Simulation summary

monoclinic Y<sub>4</sub>Mg<sub>3</sub>Ir<sub>2</sub> (P2/m) was studied in r²SCAN, where its phonon-limited resistivity at room temperature along the most conductive direction (r2SCAN) equals 41.64 micro-ohm cm, its ratio of the largest to the smallest principal resistivity calculated with r2SCAN equals 1.34, its phonon contribution to the resistivity at 77 K (Ziman formula, r2SCAN meta-GGA) equals 9.39 micro-ohm cm, its temperature coefficient of resistivity (TCR) due to electron-phonon scattering at room temperature, calculated with r2SCAN equals 0.350 % per K, its Drude relaxation time at room temperature (r2SCAN) equals 9.5 fs and its intraband plasma energy at the r2SCAN level equals 3.26 eV.